P-type transport in Dion–Jacobson layered perovskite rubidium calcium niobate was studied in r2SCAN + SOC, where its Seebeck coefficient α for a doping density of 1e+18/cm³ at 900 K equals 811 μV/K, its Seebeck coefficient α for a doping density of 1e+19/cm³ at 900 K equals 612 μV/K, its Seebeck coefficient α for a doping density of 1e+20/cm³ at 900 K equals 414 μV/K and its Seebeck coefficient α for a doping density of 1e+21/cm³ at 900 K equals 211 μV/K.
Within DFT (PBEsol), Co1 Ge1 Ti1 (#189) (under biaxial strain of +2.4% in the (0001) plane) is found to have a unit-cell edge length a of 6.232 Å, a cell length c of 3.610 Å, a ρ_calc of 7.360 g/cm^3, a mean distance to the closest neighbouring atom of 2.449 Å, a shortest Ti–X distance (X in the first shell) of 2.593 Å and a first-shell Ti bond distance (max.) of 3.223 Å. Experiment gives unstrained Co1 Ge1 Ti1 (Fe2P type, hexagonal, P-62m) a = 6.222, c = 3.727 Å (X-ray diffraction).
Al2 In1 Sb3 (#9) was studied in r2SCAN+rVV10, where its energy above the convex hull equals 2 meV/atom, its atomisation energy per atom equals 3.31 eV per atom, its ρ_calc equals 4.80 g/cm^3 and its formation enthalpy with spin-orbit coupling equals -0.224 eV per atom.
Within r2SCAN+U, Be2 Cr1 F8 Rb1 (#148) is found to have a mh (∥ ab) of 36 m₀.
The O 1s XPS peak of yttrium ruthenate pyrochlore (reference: IrO2, in space group 136) was studied in r2SCAN meta-GGA, where its initial-state term of the binding energy shift ΔEB equals -1.31 eV.
Within r2SCAN meta-GGA, Nb1 W1 (#227) ([001] axis strained uniaxially by -1%) is found to have an average DOS within approximately ±0.2 eV of the Fermi level of 0.637 states/eV per atom, a mean Fermi velocity ⟨vF⟩ of 7.369 10⁵ m/s, an energy difference ΔE with respect to the unstrained lattice of 1.525 meV/atom and a stress along the uniaxial loading direction (positive for tension) of -2.935 GPa.
Within HSE06 hybrid DFT, a native oxygen interstitial in Zr2Al2O7 glass (mean value for the sites sampled) (remark: this method missed its lab check; a learned potential made the glass) is found to have an ε_vert(+1→0) − E_VBM of 3.20 eV, a vertical trap depth below the conduction band edge for q = +1 → 0 of 2.02 eV, an ε_vert(-1→-2) − E_VBM of 3.62 eV, a vertical trap depth below the conduction band edge for q = -1 → -2 of 1.65 eV, an ε_vert(-2→-1) − E_VBM of 0.44 eV and a vertical trap depth below the conduction band edge for q = -2 → -1 of 4.79 eV.
Within r2SCAN meta-GGA, Ba3 Na1 Np1 O6 (#167) is found to have an effective density of states in the valence band at 300 K of 7.2e+20 cm^-3, a spacing between the uppermost valence band and the next one of like spin of 0.00 eV and a ΔE to VB top of opposite spin of 2.20 eV.
Hf1 Ni4 P2 (#136) was studied in r2SCAN meta-GGA, where its mean Bader atomic volume of hafnium equals 12.6 Å^3, its mean Bader atomic volume of nickel equals 10.6 Å^3 and its mean Bader atomic volume of phosphorus equals 14.3 Å^3.
InCrF6 (C2/m) was studied in HSE06 hybrid DFT, where its theoretical Eg equals 5.28 eV.
Br4 Cd1 K1 Rb1 (#11) was studied in r2SCAN+rVV10, where its abs(CQ) for K equals 1.24 MHz, its highest nuclear quadrupole resonance frequency of potassium equals 0.695 MHz, its EFG Vzz (Cd) equals 2.88 ×10²¹ V/m² and its Cd-site field-gradient asymmetry parameter equals 0.32.
Ac1 I1 O8 Tc2 (#164) was studied in r2SCAN meta-GGA, where its theoretical minimum direct band gap with spin-orbit coupling equals 1.48 eV.